Calculated properties

When HfPtAu2 in Pmmn is calculated with r²SCAN, the worst-axis resistivity scaling figure of merit ρ0 × λ is 24.3 ×10⁻¹⁶ Ω m².